Computed values

With r²SCAN, we obtain for PtSeCl (P42/mmc, no. 131) a permittivity at 633 nm (ε1) of 2.5 and a permittivity at 633 nm (ε2) of 0.58. With r²SCAN, we obtain for RhNiB (F-43m, no. 216) a permittivity at 633 nm (ε1) of -11 and a permittivity at 633 nm (ε2) of 18. Calculations on AlMg3 (Imm2, no. 44) with r²SCAN yield a permittivity at 633 nm (ε1) of -34 and a permittivity at 633 nm (ε2) of 14. With r²SCAN, we obtain for Zn2Au2CuZr (P-3m1, no. 164) a permittivity at 633 nm (ε1) of -4.8 and a permittivity at 633 nm (ε2) of 13. With r²SCAN, we obtain for Rh2TaZr (Amm2, no. 38) a permittivity at 633 nm (ε1) of 6.8 and a permittivity at 633 nm (ε2) of 23. With r²SCAN, we obtain for LaRu2SnP (P4/nmm) a permittivity at 633 nm (ε1) of -1.1 and a permittivity at 633 nm (ε2) of 21. Calculations on Pd8La3Sr (R3m, no. 160) with r²SCAN yield a permittivity at 633 nm (ε1) of 2.2 and a permittivity at 633 nm (ε2) of 20. With r²SCAN, we obtain for Nb3HfC4 (Cmmm, no. 65) a permittivity at 633 nm (ε1) of -0.80 and a permittivity at 633 nm (ε2) of 9.4. With r²SCAN, we obtain for Ga4Ir2ZrY (Amm2, no. 38) a permittivity at 633 nm (ε1) of 0.54 and a permittivity at 633 nm (ε2) of 18. With r²SCAN, we obtain for GaZr3 (I4/mmm, no. 139) a permittivity at 633 nm (ε1) of 0.68 and a permittivity at 633 nm (ε2) of 22. Calculations on ZnAuZrHf (Amm2, no. 38) with r²SCAN yield a permittivity at 633 nm (ε1) of -2.9 and a permittivity at 633 nm (ε2) of 15. Calculations on Hf4Ni2S (C2/m) with r²SCAN yield a permittivity at 633 nm (ε1) of -1.2 and a permittivity at 633 nm (ε2) of 19. With r²SCAN, we obtain for Au4Cu3Ti (Pmma, no. 51) a permittivity at 633 nm (ε1) of 0.03 and a permittivity at 633 nm (ε2) of 25. With r²SCAN, we obtain for In2ZnSr (Cmcm, no. 63) a permittivity at 633 nm (ε1) of -1.6 and a permittivity at 633 nm (ε2) of 17. With r²SCAN+rVV10, we obtain for AgEuFr2Br6 (Fm-3m, no. 225) a permittivity at 633 nm (ε1) of 3.0 and a permittivity at 633 nm (ε2) of 0.28. Calculations on Zn6CaSr5 (Cmmm, no. 65) with r²SCAN yield a permittivity at 633 nm (ε1) of -6.6 and a permittivity at 633 nm (ε2) of 12.